DFT results

ZnGa2O4(100)/Ge(100) interface / r2SCAN+rVV10 with HSE06 band edges / valence offset (film less substrate) -3.57 eV / conduction offset (film less substrate) 0.18 eV
P3m1 CuScS2(11-20) on P63mc CdS(10-10) / r2SCAN+rVV10 with HSE06 band edges / valence offset (film less substrate) 0.857 eV / conduction offset (film less substrate) 0.515 eV